DFT results

La6Rh2IrN (space group R3) was studied in r²SCAN, where its EFG V<sub>zz</sub> (N) equals -0.18 ×10²¹ V/m², its EFG asymmetry (N) equals 0.00, its magnitude of C<sub>Q</sub>(N) equals 0.089 MHz and its max. NQR freq. (N) equals 0.067 MHz. Zn<sub>5</sub>MnO<sub>4</sub>(BO<sub>3</sub>)<sub>2</sub> (space group Pmc2<sub>1</sub>) was studied in r2SCAN+U, where its EFG V<sub>zz</sub> (Mn) equals 2.45 ×10²¹ V/m², its EFG asymmetry (Mn) equals 0.72, its magnitude of C<sub>Q</sub>(Mn) equals 19.5 MHz and its max. NQR freq. (Mn) equals 5.41 MHz. Within r2SCAN+rVV10, CaMnBi<sub>2</sub> (space group P4/nmm) is found to have an EFG V<sub>zz</sub> (Ca) of -0.15 ×10²¹ V/m², an EFG asymmetry (Ca) of 0.00, a magnitude of C<sub>Q</sub>(Ca) of 0.152 MHz, a max. NQR freq. (Ca) of 0.032 MHz, an EFG V<sub>zz</sub> (Mn) of 1.26 ×10²¹ V/m² and an EFG asymmetry (Mn) of 0.00. Within r2SCAN+rVV10, NbOIBrCl (space group C2) is found to have an EFG V<sub>zz</sub> (Nb) of -22.7 ×10²¹ V/m², an EFG asymmetry (Nb) of 0.14, a magnitude of C<sub>Q</sub>(Nb) of 176 MHz, a max. NQR freq. (Nb) of 29.2 MHz, an EFG V<sub>zz</sub> (O) of -1.70 ×10²¹ V/m² and an EFG asymmetry (O) of 0.36. Within r²SCAN, YRuAl<sub>5</sub> (space group P4/mmm) is found to have an EFG V<sub>zz</sub> (Y) of -2.36 ×10²¹ V/m² and an EFG asymmetry (Y) of 0.00. Within r²SCAN, Cu2MnGeTe2S2 (space group C2) is found to have an EFG V<sub>zz</sub> (Te) of 49.2 ×10²¹ V/m², an EFG asymmetry (Te) of 0.04, an EFG V<sub>zz</sub> (S) of 12.0 ×10²¹ V/m², an EFG asymmetry (S) of 0.08, a magnitude of C<sub>Q</sub>(S) of 20.1 MHz and a max. NQR freq. (S) of 10.0 MHz. Ca<sub>3</sub>AlSb<sub>3</sub> (space group Cmce) was studied in r2SCAN+rVV10, where its EFG V<sub>zz</sub> (Al) equals -0.77 ×10²¹ V/m², its EFG asymmetry (Al) equals 0.12, its magnitude of C<sub>Q</sub>(Al) equals 2.74 MHz and its max. NQR freq. (Al) equals 0.820 MHz. Cu<sub>3</sub>Zn<sub>2</sub>Al (space group Cmmm) was studied in r²SCAN, where its EFG V<sub>zz</sub> (Zn) equals 0.23 ×10²¹ V/m², its EFG asymmetry (Zn) equals 0.26, its magnitude of C<sub>Q</sub>(Zn) equals 0.680 MHz, its max. NQR freq. (Zn) equals 0.201 MHz, its EFG V<sub>zz</sub> (Al) equals 0.21 ×10²¹ V/m² and its EFG asymmetry (Al) equals 0.53. Na2LiAsSe4 (space group I-4) was studied in r2SCAN+rVV10, where its EFG V<sub>zz</sub> (Li) equals 0.159 ×10²¹ V/m², its EFG asymmetry (Li) equals 0.00, its magnitude of C<sub>Q</sub>(Li) equals 0.153 MHz, its max. NQR freq. (Li) equals 0.077 MHz, its EFG V<sub>zz</sub> (As) equals 0.38 ×10²¹ V/m² and its EFG asymmetry (As) equals 0.00. Sc<sub>5</sub>Ga<sub>2</sub>Sn (space group I4/mcm) was studied in r²SCAN, where its EFG V<sub>zz</sub> (Ga) equals 4.88 ×10²¹ V/m², its EFG asymmetry (Ga) equals 0.68, its magnitude of C<sub>Q</sub>(Ga) equals 20.2 MHz, its max. NQR freq. (Ga) equals 10.9 MHz, its EFG V<sub>zz</sub> (Sn) equals 1.93 ×10²¹ V/m² and its EFG asymmetry (Sn) equals 0.00. CaSc<sub>2</sub>Se<sub>3</sub> (space group Immm) was studied in r²SCAN, where its EFG V<sub>zz</sub> (Ca) equals -1.02 ×10²¹ V/m², its EFG asymmetry (Ca) equals 0.25, its magnitude of C<sub>Q</sub>(Ca) equals 1.00 MHz, its max. NQR freq. (Ca) equals 0.214 MHz, its EFG V<sub>zz</sub> (Sc) equals 1.21 ×10²¹ V/m² and its EFG asymmetry (Sc) equals 0.19. CsRbK<sub>2</sub>OCl<sub>2</sub> (space group I4mm) was studied in r2SCAN+rVV10, where its EFG V<sub>zz</sub> (Cs) equals -14.4 ×10²¹ V/m², its EFG asymmetry (Cs) equals 0.00, its magnitude of C<sub>Q</sub>(Cs) equals 1.19 MHz, its max. NQR freq. (Cs) equals 0.255 MHz, its EFG V<sub>zz</sub> (Rb) equals -9.87 ×10²¹ V/m² and its EFG asymmetry (Rb) equals 0.00. Within r²SCAN, Ta3Cr3N (space group Fd-3m) is found to have an EFG V<sub>zz</sub> (Ta) of -9.83 ×10²¹ V/m², an EFG asymmetry (Ta) of 0.73, a magnitude of C<sub>Q</sub>(Ta) of 754 MHz, a max. NQR freq. (Ta) of 152 MHz, an EFG V<sub>zz</sub> (N) of -0.51 ×10²¹ V/m² and an EFG asymmetry (N) of 0.00. Within r²SCAN, RaBe2P2 (space group I4/mmm) is found to have an EFG V<sub>zz</sub> (P) of -0.95 ×10²¹ V/m² and an EFG asymmetry (P) of 0.00. CoPd<sub>2</sub> (space group Pnma) was studied in r²SCAN, where its EFG V<sub>zz</sub> (Co) equals 3.57 ×10²¹ V/m², its EFG asymmetry (Co) equals 0.44, its magnitude of C<sub>Q</sub>(Co) equals 36.3 MHz and its max. NQR freq. (Co) equals 7.62 MHz. CuAgGa (space group C2/m) was studied in r²SCAN, where its EFG V<sub>zz</sub> (Ga) equals -4.23 ×10²¹ V/m², its EFG asymmetry (Ga) equals 0.98, its magnitude of C<sub>Q</sub>(Ga) equals 17.5 MHz and its max. NQR freq. (Ga) equals 10.0 MHz.